Crystal & Symmetry & Theory & Remark & Result \\
\hline
Mg2HgZnSe4 & P-4m2 & PBEsol & doubtful & average high-frequency dielectric constant 6.880; lattice contribution to the c-axis thermal conductivity at 300 K 0.830 W/mK; isotropically averaged refractive index n(λ → ∞) 2.623 \\
K2GaCl5 & I4mm & r2SCAN & - & average high-frequency dielectric constant 2.496; isotropically averaged refractive index n(λ → ∞) 1.580; Δn (ne − no) -0.057 \\